Simulation summary

compound, symmetry, case, functional, remark, result, lab value
Y2Sc3Ru2, C2/m, -, r2SCAN, -, elastic constant (C11) 100 GPa; elastic constant (C12) 70.3 GPa; elastic constant (C13) 45.8 GPa; elastic constant (C22) 106 GPa; elastic constant (C23) 62.9 GPa; elastic constant (C33) 110 GPa, -
Pd2CuZn2Ga, Pmc2_1, -, "r2SCAN, from the optical spectrum", -, plasma energy of the free electrons 6.88 eV, -
CaRhAs2, Pnma, -, r2SCAN+rVV10, -, volume 20 Å³/atom, -
Ag3SbSe2S2, C2, p-type carriers, r2SCAN + SOC, "The undoped crystal's own electrons and holes change the coefficient by 10 μV/K or more up to 10¹⁸ per cm³ at 600 K and up to 10¹⁹ at 900 K, and the second set's often at heavier doping and lower temperature too. Those values, of which some even have their sign reversed, hang on the gap, and on giving electrons and holes the same relaxation time. r2SCAN usually makes a gap too narrow. HSE06 gives these bands a gap of 1.07 eV", highest power factor over relaxation time (300 K) 14 ×10¹⁰ W/(m K² s); highest power factor over relaxation time (600 K) 32 ×10¹⁰ W/(m K² s); highest power factor over relaxation time (900 K) 44 ×10¹⁰ W/(m K² s), -
Na2IrH2F8, C2/m, -, r2SCAN, -, field gradient Vzz (Na) 0.34 ×10²¹ V/m²; field gradient's asymmetry (Na) 0.76; quadrupole coupling size (Na) 0.858 MHz; highest NQR line (Na) 0.468 MHz; field gradient Vzz (H) 2.96 ×10²¹ V/m²; field gradient's asymmetry (H) 0.00, -
Sr2CuRuO6, I4/m, -, r2SCAN, -, elastic constant (C16) 4.0 GPa, -
ordered ScOI0.5Br0.5, C2/m, -, r2SCAN+rVV10, -, quadrupole coupling size (Br) 74.2 MHz; highest NQR line (Br) 38.1 MHz, -
SrGaAs, P3m1, -, PBEsol, doubtful, mean electronic relative permittivity 19.25; mean lattice thermal conductivity at 300 K 5.527 W/(m K); lattice thermal conductivity across the c axis at 300 K 5.932 W/(m K); lattice thermal conductivity along the c axis at 300 K 4.718 W/(m K); mean lattice thermal conductivity at 300 K with a single isotope of each element 5.546 W/(m K); long-wavelength refractive index (mean over directions) 4.388, -
rock-salt InAs, -, -3% uniaxial strain along [110], PET-MAD-S 1.6 (machine-learned potential), -, lowest optical phonon at the zone centre (negative if imaginary) 104.3 cm⁻¹, -
Mg3ZrCu8, P3m1, -, r2SCAN, -, states at the Fermi level per eV per atom of its element (Zr 4d) 1.58; states at the Fermi level per eV per atom of its element (Cu 3d) 0.14, -
Ca8RhSn2, C2/m, -, r2SCAN, -, permittivity at 633 nm (ε1) 1.4; permittivity at 633 nm (ε2) 17, -
MoO3, Pc, -, r2SCAN+rVV10, -, energy above hull 81 meV/atom; cohesive energy 5.65 eV/atom; density 4.72 g/cm³, "MoO3 (Pnma): density = 4.7 g/cm³ (given as relative density); MoO3 (rhombic, Pnma): cohesive energy = 5.5367 eV per atom (0 K)"
C13H21NaO4, P1, -, HSE06, -, computed least direct gap 5.23 eV; computed band gap with spin-orbit coupling 5.23 eV, -
LaIn2Pb, P4/mmm, -, r2SCAN, -, mean Bader charge (La) 1.28 e; mean Bader charge (In) -0.35 e; mean Bader charge (Pb) -0.59 e, -
Hf6In2N, P-3m1, (02-21)-oriented surface, r2SCAN, -, work function 3.9 eV, -
CaV2O6, Pmn2_1, -, r2SCAN + SOC, -, valence spin splitting 0.00 meV; conduction spin splitting 6 meV, -